DFT results

Compound	Space group	Theory	Result
12H-CdI2	P-3m1	rev-vdW-DF2	unit cell volume (18 atoms) 647.8 Å³
Ag4CuNiSn2	Pmm2	MACE-MPA-0 (machine-learned potential)	unit cell volume 139.7 Å³; number of formula units Z 1
Al5Mn4Pb	P4/nmm	DFT-r2SCAN	conventional cell volume 327.6 Å³; number of atoms in the cell 20
Fe3Ni	P4/mmm	DFT-r2SCAN	unit cell volume (4 atoms) 46.28 Å³
Al2GaN4Sc	R-3m	DFT-PBEsol	volume of the conventional unit cell (hexagonal axes) 223.5 Å³; number of formula units Z 3
laughing gas	Pnma	DFT (LDA)	cell volume (12 atoms) 152.9 Å³
InAl3Sb4	Pmm2	DFT-HSE06	unit-cell volume (8 atoms) 245.2 Å³
CaH4Mg3N4	P2	DFT-r2SCAN	unit cell volume 125.6 Å³; number of formula units Z 1
F6PtSr	P-31c	DFT-r2SCAN	unit cell volume 251.0 Å³; number of formula units Z 2
AsCa2P5	Cm	PET-OMAD-S (machine-learned potential)	unit cell volume 316.1 Å³; number of atoms in the cell 16; volume per atom 19.76 Å³
C12H9ClN4OS	P-1	r²SCAN+rVV10	volume of the conventional unit cell 588.0 Å³; number of atoms in the cell 56
Ni5Pd	P-6m2	PET-OMat-S (machine-learned potential)	cell volume V (Z = 1) 70.28 Å³; volume per atom 11.71 Å³
Cl6Li2Mn	P42/mnm	DFT-PBE	unit cell volume 382.7 Å³; number of formula units Z 2
HfS3Zr	C2/m	DFT-r2SCAN	unit cell volume 403.8 Å³; number of atoms in the cell 20
AlBiLaO6Sc	I-4	SevenNet-0 (machine-learned potential)	volume of the conventional unit cell (Z = 2) 243.6 Å³; volume per atom 12.18 Å³
molybdenum diboride	I41/amd	LAK	volume of the conventional unit cell 106.2 Å³; number of atoms in the cell 12; volume per atom 8.846 Å³